DFT results

When TmCuSb2 (space group #129) is calculated with DFT-r2SCAN, the ε″ (interband, 0.5 eV) is 22, the ε″ (interband, 0.75 eV) is 19, the ε″ (interband, 1 eV) is 16, the ε″ (interband, 1.25 eV) is 15, the ε″ (interband, 1.5 eV) is 16 and the ε″ (interband, 2 eV) is 16. We ran HSE06 + SOC on n-type conduction in Ga2S3 (space group #8) and found that its thermopower at 300 K for a doping level of 1e+18 cm⁻³ is -368 μV/K, its thermopower at 300 K for a doping level of 1e+19 cm⁻³ is -185 μV/K, its thermopower at 300 K for a doping level of 1e+20 cm⁻³ is -99 μV/K and its thermopower at 300 K for a doping level of 1e+21 cm⁻³ is -35 μV/K. When LaRh3Sb2 (space group #12) is calculated with DFT-r2SCAN, the avg. Bader charge (La) is 1.58 e, the avg. Bader charge (Rh) is -0.58 e and the avg. Bader charge (Sb) is 0.08 e. We ran DFT-r2SCAN on ScPd4Sn (space group #12) and found that its C44 is 54.8 GPa, its C55 is 31.3 GPa, its C66 is 61.7 GPa, its C15 is 7.1 GPa, its C25 is 5.4 GPa and its C35 is -2.4 GPa. When CaUBr6 (space group C2/c) is calculated with r2SCAN+rVV10, the electron effective mass is 26.00 mₑ. When In2SiTe (space group #122) is calculated with r2SCAN's bands fitted to HSE06's (with spin-orbit coupling), the E_g of the adopted band structure in HSE06 with spin-orbit interaction is 1.15 eV. We ran r2SCAN+U on Sr2CoPtO6 (space group #2) and found that its formation energy per atom is -1.85 eV atom⁻¹. We ran WC on GeSc2S2Te2 (space group Imm2) (-0.75% uniaxial strain along [010]) and found that its calculated band gap is 0.00 eV. We ran DFT-r2SCAN on CaYSi2 (space group #63) and found that its EFG V_zz (Si) is 2.52 ×10²¹ V/m² and its η_Q(Si) is 0.81. When Mn3Al9Si (space group #194) is calculated with DFT-r2SCAN, the volume dependence of the magnetic moment, ∂ln m/∂ln V is 1.83 and the bulk modulus of elasticity is 116 GPa. We ran MS2 on the (110) surface of Te (space group Pm-3m) (8.9 Å film) and found that its work function is 4.91 eV. When Te (P3121) is measured, the work function is 4.8 eV (photoelectric). When Dy2O3 (space group #164) is calculated with DFT-r2SCAN, the rms vibrational amplitude of dysprosium along a single axis at T = 0 K is 0.030 Å and the rms vibrational amplitude of oxygen along a single axis at T = 0 K is 0.056 Å. We ran DFT-r2SCAN on Hf2ZnN (space group #63) and found that its avg. Bader charge (Hf) is 1.47 e, its avg. Bader charge (Zn) is -0.94 e and its avg. Bader charge (N) is -2.00 e. We ran DFT-r2SCAN on AcAlSeO6 (space group P312) and found that its EFG V_zz (Al) is 0.49 ×10²¹ V/m², its η_Q(Al) is 0.00, its absolute value of eQV_zz/h at the aluminum nucleus is 1.75 MHz, its highest Al NQR frequency is 0.526 MHz, its EFG V_zz (Ac) is -43.3 ×10²¹ V/m² and its η_Q(Ac) is 0.00. We ran r2SCAN+rVV10 with HSE06 band edges on a missing S atom (v_S) in Rb2Pt3S4 (space group #69) and found that its ε(+/0) − E_v is 0.31 eV, its E_c − ε(+/0) is 2.06 eV, its ε(0/−) − E_v is 2.08 eV and its E_c − ε(0/−) is 0.29 eV. We ran DFT-r2SCAN on W2MoNiB3 (space group #63) and found that its formation energy per atom is -0.47 eV atom⁻¹. We ran DFT-r2SCAN on Bi2TaO5F (space group Pca21) and found that its E_hull is 0.0 meV per atom, its cohesion energy is 5.33 eV atom⁻¹, its density ρ is 9.47 g cm⁻³ and its formation energy with SOC is -2.157 eV atom⁻¹. We ran DFT-r2SCAN on PtAl4Ge (space group #123) and found that its EFG V_zz (Al) is -3.34 ×10²¹ V/m², its η_Q(Al) is 0.75, its absolute value of eQV_zz/h at the aluminum nucleus is 11.8 MHz, its highest Al NQR frequency is 3.26 MHz, its EFG V_zz (Ge) is -4.44 ×10²¹ V/m² and its η_Q(Ge) is 0.00. We ran DFT-r2SCAN on Pt12ZnGa3 (space group #123) and found that its plasma frequency ω_p is 4.44 eV, its RMS Fermi velocity is 3.90 ×10⁵ m/s, its ρ_0 × λ is 10.4 ×10⁻¹⁶ Ω m², its minimum plasma energy ħω_p is 4.00 eV, its maximum plasma frequency is 4.64 eV and its product of bulk resistivity and mean free path (ρ_0λ) along the optimal axis is 9.57 ×10⁻¹⁶ Ω m². We ran DFT-r2SCAN on CoTi2S4 (space group Fd-3m) and found that its perceptual lightness L* is 60, its a* value is 0.00, its CIELAB b* is -4 and its C*_ab is 4. We ran DFT-r2SCAN on CaAg2ZnF8 (space group P-1) and found that its E_hull is 57 meV per atom, its cohesion energy is 3.68 eV atom⁻¹ and its density ρ is 4.59 g cm⁻³. When Zn on the Cu site (Zn_Cu) in nowackiite (Cu6Zn3As4S12) (9b lattice site, (x, y, z) = (0.04, 0.59, 0), growth limit where this defect forms most easily) is calculated with r2SCAN with HSE06 band edges (remark: further charges may be stable), the defect formation energy at mid-gap is 0.93 eV. When LiV3O6 (space group R3) is calculated with DFT-r2SCAN, the bulk modulus B_0 is 169 GPa. When C10H10CuN2O4 (space group #2) is calculated with DFT-HSE06, the calculated band gap is 3.87 eV.